First-principles data

Within r2SCAN, Pd5Ni4 [Immm] (uniaxially strained by -2% along [100]) is found to have a longest Pd–X distance (X = first-shell neighbor) of 2.779 Å and an average lateral strain of 0.693 %.